## scandium cobalt antimonide Sc4CoSb (space group C2/c), (001)-oriented surface, 12.6 Å thick film
GGA-PBEsol results
vacuum work function: 3.2 eV